{"formula": "Mn6In2O9", "sg": "P-31m, #162", "xc": "DFT (r2SCAN)", "unit-cell volume (17 atoms) [Å³]": 198.9, "volume per atom [Å³]": 11.70}
{"formula": "RbNa2AcI6", "sg": "R3, #146", "xc": "r2SCAN+rVV10", "unit-cell volume (hexagonal axes, 30 atoms) [Å³]": 1318, "volume per atom [Å³]": 43.92}
{"formula": "Mg2SnZnSe4", "sg": "C2/m, #12", "xc": "PET-OMat-S+D3(BJ) (machine-learned potential)", "unit-cell volume [Å³]": 341.9, "number of atoms in the cell": 16}
{"formula": "AgCd2InS4", "sg": "I-42m, #121", "xc": "hybrid DFT (HSE06)", "unit-cell volume [Å³]": 402.6, "number of formula units Z": 2, "volume per atom [Å³]": 25.16}
{"formula": "SrPtCu4", "sg": "P-6m2, #187", "xc": "PET-OMat-S (machine-learned potential)", "unit-cell volume [Å³]": 99.92, "number of atoms in the cell": 6, "volume per atom [Å³]": 16.65}
{"formula": "RbCl2", "sg": "I4/mmm", "xc": "DFT (r2SCAN)", "unit-cell volume [Å³]": 423.4, "number of formula units Z": 4, "volume per atom [Å³]": 35.29}
{"formula": "ScCoB2", "sg": "Amm2, #38", "xc": "DFT (PBEsol)", "unit-cell volume (8 atoms) [Å³]": 88.81, "volume per atom [Å³]": 11.10}
{"formula": "Te2Se", "sg": "P63mc", "xc": "r2SCAN+rVV10", "unit-cell volume (6 atoms) [Å³]": 182.8, "volume per atom [Å³]": 30.46}